formula & space group & system & theory & remark & result \\
\hline
titanium borate & #15 & - & r²SCAN+U & - & Ti-projected mean phonon frequency 283 cm-1; B-projected mean phonon frequency 888 cm-1; O-projected mean phonon frequency 513 cm-1 \\
C$_{18}$H$_{32}$CdN$_{6}$O$_{8}$ & #5 & vacant oxygen site, 4c position, (x, y, z) = (0.04, 0.62, 0.17), μ$_{i}$ fixed by equilibrium with the crystal's decomposition products & r²SCAN+rVV10 with HSE06 band edges & - & E$_{form}$ at the VBM (q = +2) -0.39 eV; E$_{form}$ at the VBM (q = +1) 0.01 eV; E$_{form}$ at the VBM (q = 0) 1.95 eV; E$_{form}$ at the VBM (q = -1) 7.53 eV \\
B-type scandium oxide & - & vacant oxygen site, 4i position, fractional coordinates 0.03, 0, 0.66 & r²SCAN with HSE06 band edges & further charges may be stable & ZPL for capture of a valence-band hole (initial charge state +1) 3.55 eV; average vibrational quantum for hole capture by a center of charge +1 53 meV; PL peak position for radiative hole capture by the +1 charge state 2.24 eV \\
Ca$_{2}$YBiO$_{6}$ & #148 & - & r2SCAN & - & atomic volume 14.3 Å³/atom \\
Sr$_{5}$Ta$_{5}$O$_{17}$(0 1 0) surface & #58 & Sr-terminated, with O beneath & r2SCAN & - & γ$_{surf}$ 0.57 J m⁻² \\
NaAgMoO4 & Pnma & - & r²SCAN shifted to the HSE06 gap & - & n(0) 1.99; ε$_{inf}$ 3.94; index of refraction at 589 nm 2.04; optical anisotropy Δn in the long-wavelength limit 0.081; 589 nm birefringence 0.100; Abbe number V$_{d}$ 25 \\
FeAuF$_{5}$ & #15 & - & r²SCAN+rVV10 & - & atomic volume 14.2 Å³/atom \\
Au2Bi3 & P63/mmc & - & LDA & - & average DOS within approximately ±0.2 eV of the Fermi level 0.449 states/eV per atom \\
Hf$_{4}$GaGe & #97 & - & r2SCAN & - & average Bader charge of Hf 0.79 e; average Bader charge of Ga -1.45 e; average Bader charge of Ge -1.72 e \\
Rb2FeCl2F2 & C2/m & - & r²SCAN+U & - & mean Fe spin magnetic moment including the spin polarization it induces 4 μB \\
AgGaSe$_{2}$O$_{8}$ & #12 & (001)-plane biaxial strain: -2% & PBEsol & doubtful & ⟨ε$_{∞}$⟩ 3.766; mean long-wavelength refractive index 1.941 \\
Ni$_{2}$AuSn$_{4}$ & #166 & - & r2SCAN & - & hyperbolic bandwidth 0.00 eV; ⟨ε$_{2}$^inter⟩ (800–2500 nm) 33 \\
Ti2V2Mo5 & P1 & - & r2SCAN & - & smallest molybdenum–molybdenum separation d$_{min}$ 2.59 Å; V–Mo nearest-neighbor distance 2.60 Å; Ti–Mo nearest-neighbor distance 2.62 Å \\
NiPd$_{6}$Cu & #12 & - & r²SCAN+SOC & - & m$_{orb}$(Ni) for M ∥ b 0.084 μB \\
BaLaMg$_{2}$Rh & #123 & - & r2SCAN & - & 5p orbital population per Ba atom (occupied states) 5.9; band center ε_5p − E$_{F}$ of occupied Ba states -14.49 eV; 5d orbital population per La atom (occupied states) 2.8; band center ε_5d − E$_{F}$ of occupied La states -1.82 eV; 4f orbital population per La atom (occupied states) 0.3; band center ε_4f − E$_{F}$ of occupied La states -1.67 eV \\
Er2HfS5 & Pnma & - & r2SCAN & - & static relative permittivity 18.0 \\